DFT results

HSEsol run on AuK2Br2Cl2 [Cmmm] finished: highest Gamma-point phonon wavenumber of the calculated cell = 278.1 cm-1, mixing energy relative to K2AuBr4 and K2AuCl4 in the P4/mmm structure = -0.507 meV atom⁻¹
PET-MAD-S 1.6 (machine-learned potential) run on zirconium digermanide [P2_1/m] finished: highest Gamma-point phonon wavenumber of the calculated cell = 248.3 cm-1
PET-OMat-S+D3(BJ) (machine-learned potential) run on WMoS4 [Cm] finished: highest Gamma-point phonon wavenumber of the calculated cell = 442.9 cm-1
MACE-MPA-0+D3(BJ) (machine-learned potential) run on La3ScN2O3 [Cm] finished: highest Gamma-point phonon wavenumber of the calculated cell = 605.1 cm-1
SevenNet-0 (machine-learned potential) run on MgNi2CoC [P4/mmm] finished: highest Gamma-point phonon wavenumber of the calculated cell = 589.7 cm-1, mixing energy relative to Co3MgC and Ni3MgC in the Pm-3m structure = 20.43 meV atom⁻¹
MACE-MPA-0 (machine-learned potential) run on Cd3HgSn4Se4 [P3m1] finished: highest Gamma-point phonon wavenumber of the calculated cell = 140.7 cm-1
hybrid DFT (HSE06) run on SrCaTi2SnO8 [Cm] finished: highest Gamma-point phonon wavenumber of the calculated cell = 695.2 cm-1
PET-OMat-S+D3(BJ) (machine-learned potential) run on bismuth antimonate [I4_1/a] finished: highest Gamma-point phonon wavenumber of the calculated cell = 689.9 cm-1